Simulation summary

* CdC6O4Cl2·3H2O (C2/c), p-type transport: HSE06 + SOC (remark: The holes are so heavy that they may hop rather than move in bands, which the calculation assumes) maximum S²σ/τ at 300 K 7.1 ×10¹⁰ W/(m K² s), maximum S²σ/τ at 600 K 11 ×10¹⁰ W/(m K² s), maximum S²σ/τ at 900 K 12 ×10¹⁰ W/(m K² s)
* PtIr2Mn (P4/mmm): DFT (r2SCAN) real part of the relative permittivity at 633 nm -11, imaginary part of the relative permittivity at 633 nm 29